First-principles data

rVV10 predicts that PuNTe [P4/nmm] has a computed energy gap of 0.0 eV. HSE gives NH4WCl6 [C2/c, No. 15] a computed energy gap of 1.4 eV.